Computed values

With r2SCAN+rVV10, we obtain for AgCuIn2Se4 (space group No. 121) (at a temperature of 300 K) an a-axis lattice thermal conductivity of 2.0 W/m-K, a lattice contribution to the b-axis thermal conductivity of 2.0 W/m-K and a LTC along the c-axis of 1.6 W/m-K.
Calculations on interstitial Zr in lanthanum zirconium oxide pyrochlore with r2SCAN with HSE06 band edges (remark: further charges may be stable) yield a (2+/2-) charge transition level above the VBM of 4.36 eV and a (2+/2-) charge transition level below the CBM of 1.24 eV.
Calculations on CeI6KLi2 (space group No. 146) with r2SCAN+U yield an on-site magnetic moment m_Ce of 1.03 μ_B.
With r2SCAN+U+rVV10, we obtain for Br8Ge2TlV (space group No. 147) a cell volume per atom of 29 Å³ per atom.
Calculations on C11H8IN3O2 (space group No. 2) with r2SCAN+rVV10 yield an energy above the convex hull of 301 meV atom⁻¹, an E_coh of 5.10 eV/atom, a mass density of 2.01 g/cm³ and a formation energy with SOC of -0.093 eV/atom.
With PBEsol, we obtain for SiTi2 (space group No. 140) a lowest zone-center optical phonon frequency (negative if imaginary) of 160.2 cm-1.
Calculations on the ZrZn–α-Ga2O3(0001) interface with r2SCAN with HSE06 band edges (remark: this method failed its lab check) yield an n-type barrier height of 0.10 eV and a p-type barrier height of 4.52 eV.
Calculations on conduction electrons in In5Sb3SnTe (space group No. 1) with HSE06+SOC yield a 900 K Seebeck coefficient when doped to 1e+18 carriers per cubic centimeter of -97 μV K⁻¹ and a 900 K Seebeck coefficient when doped to 1e+19 carriers per cubic centimeter of -102 μV K⁻¹.
Calculations on interstitial F in O9Sr3W2 (space group No. 15) with the study of a defect (r2SCAN, against HSE06's band edges) yield a formation energy of the defect with the Fermi level at mid-gap, under growth conditions that favour it of 1.92 eV and a F_i formation energy (EF at midgap, elemental F reference) of -1.78 eV.
Calculations on BaInNdO4 (space group No. 14) with r2SCAN yield a closest In–O contact distance of 2.10 Å, a closest Nd–O contact distance of 2.30 Å and a closest Ba–O contact distance of 2.67 Å.
With r2SCAN+SOC, we obtain for CoNa5O2S (space group No. 123) an orbital moment μL of Co for spins parallel to the c axis of 0.010 μ_B and a Co orbital moment for magnetization along the a axis of 0.071 μ_B.
With r2SCAN, we obtain for SmAsO4 (space group I41/a) a bulk modulus B of 155 GPa.
With rev-vdW-DF2, we obtain for CuV (space group No. 221) (remark: doubtful: the cell is unstable against strain in DFT) a second-order elastic constant C11 of 169.3 GPa, a second-order elastic constant C12 of 176.8 GPa and a second-order elastic constant C44 of 84.37 GPa.
With r2SCAN+U+rVV10, we obtain for a (01-1) slab of iron(III) molybdate (Fe2Mo3O12) (space group No. 2) (remark: perhaps lowered by a distortion) a surface energy per unit area of 0.4 J m⁻².
Calculations on the interface of Ba0.5Pb0.5Sn0.5Ge0.5O3 with LaInO3, pseudomorphic on LaScO3(001) with a dielectric-dependent hybrid+SOC (remark: this method failed a lab check: barrier for electrons) yield a conduction band offset (LaInO3 relative to Ba0.5Pb0.5Sn0.5Ge0.5O3) of 3.249 eV.
Calculations on Sr2Mg2Zn (space group C2/c) with r2SCAN (remark: metallic, and in good metals electrons carry most of the heat) yield a ratio of bulk modulus to shear modulus of 2.15, a speed of longitudinal sound waves of 3.67 km/s, a transverse sound velocity of 1.96 km/s, a mean sound velocity vm of 2.19 km/s, a Debye characteristic temperature of 207 K and a κL,min of 0.42 W/m-K.
With HSE06, we obtain for LiNi2O4 (space group No. 74) a formation energy of -1.2 eV/atom.
With r2SCAN+U, we obtain for manganese sulphate (MnSO4) (space group No. 2) an energy above the convex hull of 85 meV atom⁻¹ and a mass density of 3.17 g/cm³. Experimentally, MnSO4 (α, Cmcm) has a density of 3.47 g/cm³ (X-ray density, from lattice constants).
Calculations on SrNbO3(101) (Pnma) deposited on NbRh3(100) (Pm-3m), lattice match 3 with r2SCAN+rVV10 yield a work of separation (WoS) of 3.88 J m⁻², a shortest nearest-neighbour distance across the interface of 2.16 Å and a contact potential difference of -2.57 eV.
With HSE06, we obtain for TiZrBi (space group I4/mmm) a cell volume per atom of 22 Å³ per atom.
Calculations on AlBN2 (space group No. 4) with r2SCAN yield a cell volume per atom of 9 Å³ per atom.
With HSE06, we obtain for the (001) surface of BaPd4Ge4 (space group I4/m) (7.2 Å film) an electronic DOS in a window of about ±0.2 eV centered on the Fermi energy of 0.353 states/eV per atom.
Calculations on F6GePd (space group No. 163) with r2SCAN yield a cell volume per atom of 12 Å³ per atom.
Calculations on Au2SrZn6 (space group No. 123) with r2SCAN yield a mean atoms-in-molecules (AIM) basin volume for Sr of 18.4 Å³, a mean atoms-in-molecules (AIM) basin volume for Au of 26.5 Å³ and a mean atoms-in-molecules (AIM) basin volume for Zn of 15.2 Å³.
Calculations on Li2SiTe3 (space group Cc) with SevenNet-l3i5 (machine-learned potential) yield a lowest zone-center optical phonon frequency (negative if imaginary) of 33.33 cm-1.
With r2SCAN+rVV10, we obtain for Br6CaIn2Sn (space group No. 146) an occupation n_5s per In atom of 2.0, a barycentre of the filled part of the In 5s band referenced to the valence band edge Ev of -2.25 eV, an occupation n_5p per In atom of 0.8, an occupation n_5s per Sn atom of 2.0, a barycentre of the filled part of the Sn 5s band referenced to the valence band edge Ev of -4.95 eV and an occupation n_5p per Sn atom of 1.4.
Calculations on CoFe3Mn2O24P6 (space group No. 1) with r2SCAN+U yield an electron density-of-states effective mass of 6.2 m0, a NC (300 K) of 3.9e+20 cm^-3, a gap to the next-higher conduction band in the same spin channel of 0.48 eV, a spin splitting between the conduction band edges of 0.04 eV, a hole effective mass mp* of 4.9 m0 and a mh* (DOS) of 4.5 m0.
Calculations on MgO3Zn2 (space group No. 119) (-1.5% (110) biaxial strain) with rigid-ion Morse (force field) yield an E_strain of 1.331 meV atom⁻¹ and an average in-plane normal stress (+ tensile, − compressive) of -1.246 GPa.
With PET-OMAD-S (machine-learned potential), we obtain for stannite-type AZTS (pressure: 3 GPa) a cell volume per atom of 21 Å³ per atom.
With r2SCAN+rVV10, we obtain for C19H13CoNO5 (space group No. 15) an EFG Vzz (N) of 5.49 ×10²¹ V/m², a (Vxx − Vyy)/Vzz at the N site of 0.50, a N quadrupolar coupling magnitude of 2.71 MHz, a N NQR frequency ν_NQR (highest line) of 2.37 MHz, an EFG Vzz (Co) of -11.2 ×10²¹ V/m² and a (Vxx − Vyy)/Vzz at the Co site of 0.39.
With r2SCAN, we obtain for CaRu3V2 (space group No. 123) a G-modulus of 73.4 GPa, an E-modulus of 189 GPa, a Poisson ratio of 0.29, a mass density of 7.99 g/cm³, a bulk modulus (K) of 145 GPa and a universal anisotropy of 0.44.
Calculations on MnSiY2 (space group No. 38) with r2SCAN yield an EFG Vzz (Mn) of 6.02 ×10²¹ V/m², a (Vxx − Vyy)/Vzz at the Mn site of 0.16, a Mn quadrupolar coupling magnitude of 48.0 MHz, a Mn NQR frequency ν_NQR (highest line) of 14.3 MHz, an EFG Vzz (Si) of -0.60 ×10²¹ V/m² and a (Vxx − Vyy)/Vzz at the Si site of 0.67.